Calculated properties

formula  symmetry  system  functional  remark  result  measured
SrSi7N10  Pc  electrons  HSE06+SOC  -  peak τ-scaled power factor σS²/τ at 300 K 2.8 ×10¹⁰ W/(m K² s); peak τ-scaled power factor σS²/τ at 600 K 7.2 ×10¹⁰ W/(m K² s); peak τ-scaled power factor σS²/τ at 900 K 12 ×10¹⁰ W/(m K² s)  -
Sr3As2  R-3c  -  SCAN  -  E_form -1.23 eV per atom  Sr3As2 (phase not stated): formation enthalpy -147.3 kcal/mol, or -1.278 eV/atom (298 K)
TlGeCl2F  P21/m  -  r2SCAN+rVV10  -  number of electrons in occupied 6s states per Tl atom 2.0; centre of gravity of the occupied Tl 6s states with respect to the top of the valence band -3.15 eV; number of electrons in occupied 6p states per Tl atom 0.5; centre of gravity of the occupied Tl 6p states with respect to the top of the valence band -2.70 eV; number of electrons in occupied 4s states per Ge atom 1.7; centre of gravity of the occupied Ge 4s states with respect to the top of the valence band -5.05 eV  -
monoclinic ZrO₂  -  Hf incorporated on the Zr sublattice paired with Al incorporated on the Zr sublattice  DFT-HSE06  the host may rearrange around Al_Zr–Hf_Zr(+1)  defect magnetic moment μ in the q = +1 state 2 μ_B  -
Ni6AlB2  Immm  -  DFT-r2SCAN  -  modulus of elasticity in shear 95.9 GPa; elastic modulus 252 GPa; lateral contraction ratio ν 0.31; crystal density 7.75 g/cm³; modulus of hydrostatic compression 224 GPa; A^U 0.13  -
TaMoCo  Ima2, No. 46  -  DFT-r2SCAN  -  mean Ta Bader volume 14.6 Å3; mean Mo Bader volume 16.1 Å3; mean Co Bader volume 13.0 Å3  -
Ba₂VO₄ (001) surface  I4/mmm, No. 139  6.6-Å-thick slab  DFT-r2SCAN  -  calculated band gap 0.43 eV  -
Mg₃Ag₄Ga₂  C2/m, No. 12  -  DFT-r2SCAN  -  interband part of Im ε(ω) at a photon energy of 0.5 eV 112; interband part of Im ε(ω) at a photon energy of 0.75 eV 61; interband part of Im ε(ω) at a photon energy of 1 eV 38; interband part of Im ε(ω) at a photon energy of 1.25 eV 29; interband part of Im ε(ω) at a photon energy of 1.5 eV 23; interband part of Im ε(ω) at a photon energy of 2 eV 20  -